Computed values

Crystal	Symmetry	Functional	Remark	Highest phonon wavenumber at q = 0 (without LO–TO splitting) [cm^-1]
GeCl4	I-42m, no. 121	DFT (LDA)	without LO-TO splitting	431
ReIr5	Cmmm, no. 65	hybrid DFT (HSE06)	without LO-TO splitting	218